{"compound": "B2 IrAl", "space_group": "Pm-3m", "method": "DFT (r2SCAN)", "unit cell volume [Å³]": 26.90, "number of atoms in the cell": 2}
{"compound": "Nb2TaMo", "space_group": "#12", "method": "SG4", "unit cell volume [Å³]": 135.3, "number of atoms in the cell": 8}